## HgTe (mercury telluride) (space group F-43m)
revPBE+D3 results
cell volume (Z = 4): 276.5 Å³
volume per atom: 34.56 Å³

## BaCa4Ag5 (space group P4/mmm)
r2SCAN results
unit cell volume: 266.1 Å³
number of atoms in the cell: 10

## GdRbTeS (space group R3m)
r²SCAN+rVV10 results
conventional cell volume (hexagonal axes, Z = 3): 385.4 Å³

## Cu2GdSi2 (space group I4/mmm)
PBE results
conventional cell volume: 160.5 Å³
number of formula units Z: 2

## SnPt4Sr2As3 (space group P-4m2)
r2SCAN results
volume of the conventional unit cell (10 atoms): 207.6 Å³

## YHOSe (space group P21/m)
MACE-MPA-0 (machine-learned potential) results
cell volume: 137.5 Å³
number of atoms in the cell: 8

## Co3RuNi4Si4 (space group P-1)
MACE-MPA-0 (machine-learned potential) results
unit cell volume: 269.2 Å³
number of formula units Z: 2

## Au5Pt (space group Cmmm)
r2SCAN results
unit cell volume: 205.3 Å³
number of atoms in the cell: 12

## TaVTi2O8 (space group Immm)
PET-OMat-S (machine-learned potential) results
unit cell volume (Z = 2): 266.6 Å³
volume per atom: 11.11 Å³

## Ba2InGe2 (space group C2/m)
r2SCAN results
conventional cell volume: 645.4 Å³
number of atoms in the cell: 20

## NbOF2 (space group P4/mmm)
SevenNet-l3i5 (machine-learned potential) results
unit cell volume (Z = 1): 67.82 Å³

## HgNa2Br3Cl (space group Amm2)
PET-OMAD-S+D3(BJ) (machine-learned potential) results
volume of the conventional unit cell (Z = 2): 368.2 Å³

## AlBiS3 (space group P2_1/m)
r²SCAN+rVV10 results
volume of the conventional unit cell: 253.9 Å³
number of formula units Z: 2
volume per atom: 25.39 Å³

## ordered Ge0.25Si0.75O2 (space group P3)
PBEsol results
volume of the unit cell (12 atoms): 195.8 Å³

## NiNbZrSi3 (space group Amm2)
PBEsol results
cell volume V: 182.6 Å³
number of atoms in the cell: 12

## PdIrHf (space group Cmcm)
r²SCAN+rVV10 results
unit cell volume: 200.2 Å³
number of atoms in the cell: 12

## PtZnSeTe (space group P4/mmm)
r2SCAN results
volume of the unit cell: 81.35 Å³
number of formula units Z: 1

## Re3B (space group C2/m)
r2SCAN results
volume of the unit cell: 197.4 Å³
number of formula units Z: 4
volume per atom: 12.34 Å³

## LaB3N4 (space group P-6m2)
r2SCAN results
volume of the unit cell: 89.92 Å³
number of atoms in the cell: 8

## A7 antimony
r²SCAN+D4 results
volume of the conventional unit cell (hexagonal axes, 6 atoms): 184.8 Å³
volume per atom: 30.80 Å³

## Rb2Cu2MnS4 (space group P42/mcm)
r2SCAN results
unit cell volume: 405.7 Å³
number of atoms in the cell: 18

## Ra2LaMoO6 (space group Fm-3m)
HSE06 results
volume of the unit cell (40 atoms): 649.2 Å³
volume per atom: 16.23 Å³

## BaCuAl3N4 (space group P-1)
HSE06 results
unit cell volume: 437.0 Å³
number of atoms in the cell: 36
volume per atom: 12.14 Å³

## Ca2RuPt3 (space group R-3m)
PBEsol results
cell volume (hexagonal axes): 323.7 Å³
number of atoms in the cell: 18
volume per atom: 17.99 Å³

## PdAuCu (space group I4mm)
PBEsol results
unit cell volume (Z = 2): 85.65 Å³
volume per atom: 14.27 Å³

## Co3TaTi4 (space group P4/mmm)
r²SCAN+rVV10 results
unit cell volume: 111.2 Å³
number of formula units Z: 1

## K2PBr5 (space group I4mm)
LDA results
volume of the unit cell (Z = 2): 481.1 Å³

## CoRuCuAl3 (space group I4/mmm)
r2SCAN results
unit cell volume (Z = 4): 300.1 Å³
volume per atom: 12.51 Å³

## Mo2WHfN4 (space group P3m1)
r2SCAN results
volume of the conventional unit cell: 83.47 Å³
number of formula units Z: 1

## MoNOF7 (space group Cm)
r²SCAN+rVV10 results
volume of the unit cell: 289.2 Å³
number of atoms in the cell: 20
volume per atom: 14.46 Å³

## Sb3AlNAs3 (space group Cm)
PBEsol results
unit cell volume (Z = 2): 382.9 Å³
volume per atom: 23.93 Å³

## SnPbAu6 (space group P4/nmm)
PBEsol results
volume of the conventional unit cell (Z = 2): 315.5 Å³